Simulation summary

formula	space group	theory	result
Al2NdO6Pm	Imm2, orthorhombic	DFT (r2SCAN)	nearest neighbours (Al–O) 1.89 Å; nearest neighbours (Pm–O) 2.36 Å; nearest neighbours (Nd–O) 2.37 Å
La2RhCu3Sn4	P-4m2	DFT (r2SCAN)	nearest neighbours (Cu–Sn) 2.56 Å; nearest neighbours (Rh–Sn) 2.62 Å; nearest neighbours (La–Rh) 3.40 Å
IrSc3Zr	C2/m, monoclinic	DFT (r2SCAN)	nearest neighbours (Sc–Ir) 2.70 Å; nearest neighbours (Zr–Zr) 3.05 Å
Co6Sm3Sn5	Immm, orthorhombic	DFT (r2SCAN)	nearest neighbours (Co–Co) 2.53 Å; nearest neighbours (Co–Sn) 2.59 Å; nearest neighbours (Sm–Co) 3.04 Å
La2IrPt3As4	P-4m2	DFT (r2SCAN)	nearest neighbours (Pt–As) 2.49 Å; nearest neighbours (Ir–As) 2.57 Å; nearest neighbours (La–Ir) 3.31 Å
BeBr6Li4	Cc, monoclinic	r²SCAN+rVV10	nearest neighbours (Be–Br) 2.16 Å; nearest neighbours (Li–Br) 2.55 Å
Ni2RhSe4	Imma, orthorhombic	DFT (r2SCAN)	nearest neighbours (Ni–Se) 2.30 Å; nearest neighbours (Rh–Se) 2.47 Å
Cr5Te8	P-3m1, trigonal	r²SCAN+rVV10	nearest neighbours (Cr–Te) 2.71 Å
Ba2OTe	P4/nmm, tetragonal	r²SCAN+rVV10	nearest neighbours (Ba–O) 2.43 Å; nearest neighbours (Ba–Te) 3.58 Å
Cs2Po4RbTa	I-42m, tetragonal	r²SCAN+rVV10	nearest neighbours (Ta–Po) 2.71 Å; nearest neighbours (Rb–Po) 3.62 Å; nearest neighbours (Cs–Po) 3.77 Å
Tl4Sb2S5	Cm	r²SCAN+rVV10	nearest neighbours (Sb–S) 2.42 Å; nearest neighbours (Tl–S) 2.95 Å
BaCdP2O7 (barium cadmium diphosphate)	P-1, triclinic	DFT (r2SCAN)	nearest neighbours (P–O) 1.50 Å; nearest neighbours (Cd–O) 2.21 Å; nearest neighbours (Ba–O) 2.65 Å